Computed values

Formula  Symmetry  Functional  Mean atomic volume [Å^3/atom]
Pt4Pd6LiAu  I4/mmm  r²SCAN+rVV10  14.8